Computed values

YRh4B4 [P42/nmc] by r2SCAN meta-GGA => B-p PDOS at EF 0.119 per eV per atom of any kind